Crystal & Symmetry & Functional & Remark & Result \\
\hline
nickel indium zirconium sulfide (NiInZrS₃) & P-1, #2 & r²SCAN & - & net moment 0.99 μB/formula unit \\
lead tungsten oxide (Pb₂WO₅) & C2/c, #15 & r²SCAN & - & magnetic moment 0.00 μB per formula unit \\
rubidium lanthanum technetium oxide (RbLaTc₂O₆) & P4/mmm, #123 & r²SCAN & - & magnetic moment 0.00 μB per formula unit \\
AlGaZnGeN₄ & Pc, #7 & HSE & - & total magnetic moment per formula unit 0.00 Bohr magnetons \\
B2 HfRu & Pm-3m & AM05 & - & magnetic moment 0.00 μB per formula unit \\
NbTaO₃F₃ & R3m, #160 & r²SCAN & - & total magnetic moment 0.00 μB/formula unit \\
Nd-Ni-Bi compound Nd₅Ni₂Bi & I4/mcm, #140 & r²SCAN & 4f moments left out & net magnetic moment 0.37 μB/formula unit \\
barium oxide (BaO₃) & Aea2, #41 & r²SCAN & - & magnetic moment per formula unit 0.00 μB \\
holmium iron silicide (HoFe₂Si₂) & I4/mmm, #139 & r²SCAN & 4f moments left out & total spin moment per formula unit 5.0 μB \\
Te₃Se & P3₁21, #152 & r²SCAN+rVV10 & - & total magnetic moment per formula unit 0.00 μB \\
RbAg2Au3 & Cmmm & r²SCAN & - & magnetic moment per formula unit 0.00 μB \\
NiSn3(PO4)4 & Pm & r²SCAN+U & - & total spin moment per formula unit 0.00 μB \\
Co-Cu compound Co₄Cu & Immm, #71 & GGA-PBE & another spin order may be lower & total magnetic moment 6.31 μB per formula unit \\
alpha-Zn₂BaAs₂ & - & r²SCAN+rVV10 & - & magnetic moment per formula unit 0.00 μB \\
Li5GaF8 & P4332 & r²SCAN & - & total spin moment 0.00 μB per formula unit \\
Li18(AsO5)(AsO4)5 & P1 & r²SCAN+rVV10 & - & magnetic moment per formula unit 0.00 μB \\
Li₁₆O₉ & I4/mmm, #139 & HSE & - & total magnetic moment per formula unit 0.00 μB \\
cesium manganese oxide (Cs₂Mn₆O₁₃) & C2/m, #12 & PBE+U & another spin order may be lower & net magnetic moment 18.00 μB per formula unit \\
La4P2Br3 & P-3m1 & vdW-DF-cx & - & magnetic moment 0.00 μB per formula unit \\
Ti-Ta-Pd compound Ti₇Ta₅Pd₁₆ & P4mm, #99 & r²SCAN & - & magnetic moment per formula unit 0.00 μB \\
Mg-Ag-Sn compound Mg₄Ag₃Sn & R-3m, #166 & r²SCAN & - & magnetic moment 0.00 μB/formula unit \\
Co-Ag-Cu compound Co₂Ag₃Cu₂ & C2/m, #12 & TM & another spin order may be lower & net moment per formula unit 3.58 μB \\
magnesium aluminum oxide (Mg₂Al₂O₅) & Pna2₁, #33 & r²SCAN & - & total spin moment 0.00 μB/formula unit \\
tantalum iron silicide (TaFeSi) & Pnma, #62 & GGA-PBE & - & total magnetic moment per formula unit 0.00 μB \\